DFT results

compound; space group; functional; remark; ionic contribution to the clamped EO tensor element r33 [pm/V]; ionic contribution to the clamped EO tensor element r51 [pm/V]; ionic contribution to the clamped EO tensor element r22 [pm/V]; ionic contribution to the clamped EO tensor element r13 [pm/V]
CaMg2BiP; P3m1, #156; r2SCAN and r2SCAN+rVV10; signs depend on the cell's orientation; 0.86; 0.17; -0.21; -0.56